Calculated properties

amorphous SnZnAlGaOx (Sn:Zn:Al:Ga = 42:27:25:6) by r2SCAN with HSE06's shift (remark: a learned potential made the glass) -> refractive index at 633 nm 1.944
amorphous InSnGeOx (In:Sn:Ge = 65:25:10) by r2SCAN with HSE06's shift (remark: a learned potential made the glass) -> refractive index at 633 nm 2.088
amorphous indium zinc gallium oxide (In0.42Zn0.35Ga0.23O1.325) by r2SCAN with HSE06's shift (remark: a learned potential made the glass) -> refractive index at 633 nm 2.090
amorphous SiN (atomic ratio Si:N = 62:38, mass density 2.332 g cm⁻³) by r2SCAN with HSE06's shift (remark: a learned potential made the glass; this method failed a lab check: refractive index) -> refractive index at 633 nm 2.897
amorphous Si–C–O (67 at.% Si, 25 at.% C and 8 at.% O, mass density 2.517 g cm⁻³) by r2SCAN with HSE06's shift (remark: a learned potential made the glass; this method failed a lab check: refractive index) -> refractive index at 633 nm 3.571